DFT results

Crystal  Space group  Method  Formation enthalpy [eV per atom]
AgTl2AsTe2  I-4m2  r2SCAN+SOC  -0.09
rhombohedral CaHf3TiSe8  R-3m  r2SCAN+rVV10  -1.62